Calculated properties

compound & space group & functional & magnetic moment [μB per formula unit] \\
\hline
TiMo$_{2}$CN$_{2}$ & P6$_{3}$/mmc & r²SCAN & 0.00 \\
Ni$_{3}$Ga$_{4}$Ge$_{3}$ & Im$\bar{3}$m & r²SCAN & 0.00 \\